Computed values

DFT-PBEsol run on WMoRuCo3 [R3m] finished: density of states within about 0.2 eV of the Fermi energy = 1.528 states/eV per atom, spin polarization P close to the Fermi level = -14.76 %, largest atomic spin magnetic moment = 0.632 Bohr magnetons
DFT-PBEsol run on MgSc2Zr [P4/mmm] finished: density of states within about 0.2 eV of the Fermi energy = 1.152 states/eV per atom, avg. Fermi velocity vF = 2.285 10⁵ m/s
WC run on HfTiNbSn [P4mm] finished: density of states within about 0.2 eV of the Fermi energy = 0.733 states/eV per atom, avg. Fermi velocity vF = 3.630 10⁵ m/s
DFT-PBEsol run on AuRhCuZn [F-43m] finished: density of states within about 0.2 eV of the Fermi energy = 0.215 states/eV per atom, avg. Fermi velocity vF = 8.133 10⁵ m/s, Voigt–Reuss–Hill shear modulus = 56.08 GPa, VRH Young's modulus = 153.0 GPa, C11 = 216.8 GPa, C12 = 173.9 GPa
SOGGA run on AgSn4Sb5(110) [I4/mmm], 12.0 Å slab (remark: doubtful) finished: density of states within about 0.2 eV of the Fermi energy = 0.468 states/eV per atom
DFT (LDA) run on Y2ZrCu6 [P6/mmm] finished: density of states within about 0.2 eV of the Fermi energy = 0.697 states/eV per atom
MS-B86bl run on IrAl2 [P-62m] finished: density of states within about 0.2 eV of the Fermi energy = 0.251 states/eV per atom
WC run on Co2Al3 [P-3m1], -2% biaxial strain parallel to (11-20) finished: density of states within about 0.2 eV of the Fermi energy = 0.755 states/eV per atom
hybrid DFT (HSE06) run on LaSc3S4 [Pm-3m] finished: density of states within about 0.2 eV of the Fermi energy = 0.469 states/eV per atom
DFT (r2SCAN) run on CaIn3Bi2 [C2/c], (001) surface, 4.5 Å film finished: density of states within about 0.2 eV of the Fermi energy = 0.435 states/eV per atom
HISS run on SnTi2Te6 [P-31m] finished: density of states within about 0.2 eV of the Fermi energy = 0.343 states/eV per atom
r2SCAN+SOC run on LaRh2Pd4 [I4/mmm] finished: density of states within about 0.2 eV of the Fermi energy = 0.928 states/eV per atom
hybrid DFT (HSE06) run on BaIn2AgZn [I4mm] finished: density of states within about 0.2 eV of the Fermi energy = 0.448 states/eV per atom
DFT (r2SCAN) run on BaAuGe3 [I4mm] finished: density of states within about 0.2 eV of the Fermi energy = 0.231 states/eV per atom, isotropically averaged Drude plasma energy = 4.908 eV, Drude plasma frequency for light polarized in the basal plane = 5.766 eV, intraband plasma frequency ωp (E ∥ c) = 2.398 eV, mean ρ0 × λ over crystal directions = 20.30 10⁻¹⁶ Ω m², ab-plane ρ × λ = 15.01 10⁻¹⁶ Ω m²
DFT (LDA) run on HfMo2Si2C5 [P3m1] finished: density of states within about 0.2 eV of the Fermi energy = 0.228 states/eV per atom
r2SCAN-L run on Cd2SnPbGe2P2As2 [P1] finished: density of states within about 0.2 eV of the Fermi energy = 0.069 states/eV per atom